Simulation summary

trigonal ZrCu8In3 (#156) by DFT (r2SCAN) => average Bader charge of Zr 1.54 e, average Bader charge of Cu -0.29 e, average Bader charge of In 0.27 e
triclinic C12H4Cl3O5S5 (#2) by r2SCAN+rVV10 => average Bader charge of C 0.08 e, average Bader charge of H 0.19 e, average Bader charge of O -1.29 e, average Bader charge of S 1.04 e, average Bader charge of Cl -0.14 e
triclinic C4H14F6N8S2Si (#2) by r2SCAN+rVV10 => average Bader charge of Si 3.41 e, average Bader charge of C 1.32 e, average Bader charge of N -1.31 e, average Bader charge of H 0.50 e, average Bader charge of S 0.00 e, average Bader charge of F -0.87 e
Ba2GeSi3 (Fmmm) by DFT (r2SCAN) => average Bader charge of Ba 1.18 e, average Bader charge of Ge -0.71 e, average Bader charge of Si -0.55 e
tetragonal Mg4Pd3In8 (#115) by DFT (r2SCAN) => average Bader charge of Mg 1.53 e, average Bader charge of Pd -1.36 e, average Bader charge of In -0.26 e
cubic LiZrNiAl (#216) by DFT (r2SCAN) => average Bader charge of Li 0.81 e, average Bader charge of Zr 1.27 e, average Bader charge of Ni -2.34 e, average Bader charge of Al 0.26 e
monoclinic Sm4Mg7Ge6 (#12) by DFT (r2SCAN) => average Bader charge of Sm 1.41 e, average Bader charge of Mg 1.49 e, average Bader charge of Ge -2.68 e
orthorhombic KGaSb (#59) by r2SCAN+rVV10 => average Bader charge of K 0.76 e, average Bader charge of Ga 0.09 e, average Bader charge of Sb -0.85 e
barite-type barium tetrafluoroberyllate by DFT (r2SCAN) => average Bader charge of Ba 1.77 e, average Bader charge of Be 1.78 e, average Bader charge of F -0.89 e
orthorhombic CuAgIn (#46) by DFT (r2SCAN) => average Bader charge of Cu -0.14 e, average Bader charge of Ag -0.18 e, average Bader charge of In 0.33 e
NiRuP (P4/nmm) by DFT (r2SCAN) => average Bader charge of Ni 0.18 e, average Bader charge of Ru 0.03 e, average Bader charge of P -0.21 e
tetragonal Sc6InGa (#123) by DFT (r2SCAN) => average Bader charge of Sc 0.80 e, average Bader charge of In -2.41 e, average Bader charge of Ga -2.39 e
orthorhombic Zr4Ni3Cu (#25) by DFT (r2SCAN) => average Bader charge of Zr 1.43 e, average Bader charge of Ni -1.47 e, average Bader charge of Cu -1.33 e
tetragonal Fr2CrBr4 (#139) by r2SCAN+U+rVV10 => average Bader charge of Fr 0.85 e, average Bader charge of Cr 1.27 e, average Bader charge of Br -0.74 e
monoclinic Sc6Ge2AsS3 (#12) by DFT (r2SCAN) => average Bader charge of Sc 1.65 e, average Bader charge of Ge -1.83 e, average Bader charge of As -1.73 e, average Bader charge of S -1.50 e
Mg3RhGa3 (C2/m) by DFT (r2SCAN) => average Bader charge of Mg 1.54 e, average Bader charge of Rh -1.82 e, average Bader charge of Ga -0.94 e
tetragonal La2IrPd3Al4 (#115) by DFT (r2SCAN) => average Bader charge of La 1.57 e, average Bader charge of Ir -2.43 e, average Bader charge of Pd -2.24 e, average Bader charge of Al 1.50 e
tetragonal Hf3Pd12Cu (#123) by DFT (r2SCAN) => average Bader charge of Hf 1.85 e, average Bader charge of Pd -0.48 e, average Bader charge of Cu 0.25 e
orthorhombic Cu3TeS4 (#31) by DFT (r2SCAN) => average Bader charge of Cu 0.60 e, average Bader charge of Te 1.02 e, average Bader charge of S -0.70 e
tetragonal Ca8Mg (#139) by DFT (r2SCAN) => average Bader charge of Ca 0.29 e, average Bader charge of Mg -2.34 e
tetragonal Co2RuGa4 (#139) by DFT (r2SCAN) => average Bader charge of Co -0.31 e, average Bader charge of Ru -0.79 e, average Bader charge of Ga 0.35 e
orthorhombic Y3RhPt2InGe2 (#38) by DFT (r2SCAN) => average Bader charge of Y 1.74 e, average Bader charge of Rh -1.02 e, average Bader charge of Pt -1.76 e, average Bader charge of In -0.01 e, average Bader charge of Ge -0.34 e
orthorhombic GdNiAl2 (#63) by DFT (r2SCAN) => average Bader charge of Gd 1.40 e, average Bader charge of Ni -3.03 e, average Bader charge of Al 0.82 e
orthorhombic LiMgIn2Br5 (#36) by r2SCAN+rVV10 => average Bader charge of Li 0.89 e, average Bader charge of Mg 1.72 e, average Bader charge of In 0.74 e, average Bader charge of Br -0.82 e
La2ZrPd9 (P4/mmm) by DFT (r2SCAN) => average Bader charge of La 1.46 e, average Bader charge of Zr 1.81 e, average Bader charge of Pd -0.52 e
tetragonal Ti4PdZn (#123) by DFT (r2SCAN) => average Bader charge of Pd -1.48 e, average Bader charge of Zn -1.12 e
hexagonal ErZnIn (#194) by DFT (r2SCAN) => average Bader charge of Er 1.46 e, average Bader charge of Zn -0.54 e, average Bader charge of In -0.91 e
monoclinic Ce2Ta2O7Cl2 (#12) by r2SCAN+U => average Bader charge of Ce 2.18 e, average Bader charge of Ta 3.02 e, average Bader charge of O -1.27 e, average Bader charge of Cl -0.74 e
rhombohedral Ba8SbP3Br4 (#166) by r2SCAN+rVV10 => average Bader charge of Ba 1.37 e, average Bader charge of Sb -1.80 e, average Bader charge of P -1.90 e, average Bader charge of Br -0.85 e
Sr3Ni6Sb4As2 (Immm) by DFT (r2SCAN) => average Bader charge of Sr 1.39 e, average Bader charge of Ni -0.19 e, average Bader charge of Sb -0.45 e, average Bader charge of As -0.62 e
WMo3Se2S6 (P-6m2) by r2SCAN+rVV10 => average Bader charge of W 1.47 e, average Bader charge of Mo 1.22 e, average Bader charge of Se -0.50 e, average Bader charge of S -0.69 e
hexagonal YAgIn (#189) by DFT (r2SCAN) => average Bader charge of Y 1.65 e, average Bader charge of Ag -1.23 e, average Bader charge of In -0.43 e